First-principles data

| formula | space group | theory | remark | result |
|---|---|---|---|---|
| orthorhombic HgIn2Te2 | Ibam | r²SCAN | - | unit-cell volume (20 atoms) 686.0 Å³; volume per atom 34.30 Å³ |
| orthorhombic Y2Te3 | Immm | r2SCANh | - | unit-cell volume (Z = 2) 358.2 Å³ |
| trigonal MnCuSeAt | P3m1 | r2SCAN+rVV10 | - | unit-cell volume 105.2 Å³; number of atoms in the cell 4 |
| monoclinic TiNbSe4 | P2/m | r2SCAN+rVV10 | - | unit-cell volume 132.5 Å³; number of atoms in the cell 6 |
| In2AlGaO6 | Cm | GGA-PBEsol | - | unit-cell volume 232.7 Å³; number of formula units Z 2 |
| tetragonal Ti5Pt3 | P4/mmm | MACE-MPA-0 (machine-learned potential) | doubtful: it relaxed to a cell whose proportions differ from the given one's by over 8% | unit-cell volume (8 atoms) 128.0 Å³ |
| scheelite-type SrMoO4 | I41/a | DFT-LDA | - | unit-cell volume 328.4 Å³; number of formula units Z 4; volume per atom 13.68 Å³ |
| hexagonal Nb3Ni2 | P63/mmc | HSE | - | unit-cell volume 162.3 Å³; number of formula units Z 2 |
| orthorhombic Ir4AgCu | Amm2 | vdW-DF-cx | - | unit-cell volume 171.2 Å³; number of formula units Z 2 |
| HfTi3W4As8 | Cm | PET-OMAD-S (machine-learned potential) | - | unit-cell volume 532.9 Å³; number of atoms in the cell 32; volume per atom 16.65 Å³ |
| monoclinic ZrSSe | P21/m | PBE+D3(BJ) | - | unit-cell volume (Z = 2) 138.5 Å³; volume per atom 23.09 Å³ |
| rhombohedral NiSnF6 | R-3 | GGA-PBEsol | - | unit-cell volume (hexagonal axes) 313.0 Å³; number of atoms in the cell 24 |
| tetragonal Ag3Hg2In3Se8 | P-4 | r²SCAN | - | unit-cell volume 454.8 Å³; number of atoms in the cell 16 |
| monoclinic ZnGa6Sn2 | C2/m | r²SCAN | - | unit-cell volume (Z = 2) 390.2 Å³; volume per atom 21.68 Å³ |
| Cs2Ni15Ir3In16Sb4 | R3m | r2SCAN+rVV10 | - | unit-cell volume (hexagonal axes, 120 atoms) 2368 Å³; volume per atom 19.73 Å³ |
| monoclinic InSe | - | PET-OMAD-S+D3(BJ) (machine-learned potential) | doubtful: it relaxed to a cell whose proportions differ from the given one's by over 8% | unit-cell volume (Z = 4) 190.1 Å³ |
| NaBiSTe | R3m | optPBE-vdW | - | unit-cell volume (hexagonal axes) 345.9 Å³; number of atoms in the cell 12; volume per atom 28.83 Å³ |
| rhombohedral TaAl | R-3m | DFT-LDA | - | unit-cell volume (hexagonal axes, 6 atoms) 98.72 Å³ |
| θ-TaN | - | GGA-PBE | - | unit-cell volume (Z = 1) 21.86 Å³ |
| cubic KPbCl3 | - | GGA-PBE | - | unit-cell volume 184.3 Å³; number of atoms in the cell 5 |
| monoclinic Os2P2NCl | Pc | DFT-LDA | - | unit-cell volume 163.7 Å³; number of formula units Z 2 |
| HfPtGe | Pnma | r²SCAN | - | unit-cell volume (12 atoms) 200.8 Å³ |
| Sc2AsS | R-3m | HSE | - | unit-cell volume (hexagonal axes, 12 atoms) 227.4 Å³ |
| cubic MgYPd2 | Fm-3m | SCAN+rVV10 | - | unit-cell volume 296.2 Å³; number of formula units Z 4 |
| monoclinic CaFeO3 | P21/c | HSE | - | unit-cell volume (20 atoms) 212.0 Å³ |
| tetragonal IrCoSi | P4/nmm | PET-OMat-S (machine-learned potential) | - | unit-cell volume 75.60 Å³; number of atoms in the cell 6; volume per atom 12.60 Å³ |
| HfV2Al4 | I4/mmm | r²SCAN | - | unit-cell volume 217.6 Å³; number of formula units Z 2; volume per atom 15.54 Å³ |
| Li3N | Pm-3m | HSE | - | unit-cell volume (4 atoms) 56.84 Å³ |
| monoclinic MgFeP4O12 | C2/c | r2SCAN+U | - | unit-cell volume 863.3 Å³; number of atoms in the cell 72 |
| Sc3TiN4 | Cmmm | MS1 | - | unit-cell volume 175.6 Å³; number of formula units Z 2 |
| monoclinic TaMo5 | P2/m | EAM (force field) | - | unit-cell volume 95.57 Å³; number of atoms in the cell 6 |
| triclinic InSiS3 | P1 | r²SCAN | - | unit-cell volume (Z = 2) 244.1 Å³ |